Computed values

RbKPb2P2 (space group P3m1)
functional: HSE06
volume of the conventional unit cell: 195.1 Å³
number of formula units Z: 1